Q: What does r²SCAN+rVV10 give for zinc-blende GaP?
A: The unit cell volume is 160.7 Å³, the number of atoms in the cell is 8 and the volume per atom is 20.09 Å³.

Task: estimate the PET-OMAD-S+D3(BJ) (machine-learned potential) result for PtSnS$_3$Se [Pm].
Answer: unit cell volume 115.4 Å³ and number of formula units Z 1

Task: estimate the PET-OMAD-S (machine-learned potential) result for A15 Ta$_3$Sb.
Answer: unit cell volume (Z = 2) 143.8 Å³ and volume per atom 17.98 Å³

Task: estimate the GGA-PBEsol result for Co$_4$MnHf$_5$ [P4/mmm].
Answer: unit cell volume (Z = 1) 150.9 Å³